Calculated properties

La2CuFeO6 in P21/c / r2SCAN+U / density 6.92 g/cm³ / ΔE vs. competing phases -1 meV atom⁻¹